Calculated properties

| formula | space group | theory | volume of the conventional unit cell [Å³] | number of formula units Z |
|---|---|---|---|---|
| AsRhTi | Pnma, No. 62 | DFT (LDA) | 171.8 | 4 |